compound	space group	functional	remark	result
LiPt<sub>2</sub>Be	#225	r²SCAN	-	density 14.51 g cm⁻³; decomposition energy (negative if stable) 20 meV atom⁻¹; cohesive energy per atom 4.91 eV/atom; total density of states (TDOS) at E<sub>F</sub> 0.22 per eV per atom
Ba4AsBr4Cl	Immm	HSE06	-	density 4.087 g cm⁻³; average nearest-neighbor distance 3.248 angstrom; a-axis lattice constant 4.841 angstrom; lattice parameter b 8.767 angstrom; unit-cell parameter c 18.75 angstrom; average bond length from Br to its 4 closest atoms 3.332 angstrom
amorphous Co42Fe39B19	-	r²SCAN	a learned potential made the glass	density 7.87 g cm⁻³
ScMgB	#164	r²SCAN	-	density 2.66 g cm⁻³; decomposition energy (negative if stable) 21 meV atom⁻¹; cohesive energy per atom 4.42 eV/atom; total density of states (TDOS) at E<sub>F</sub> 0.66 per eV per atom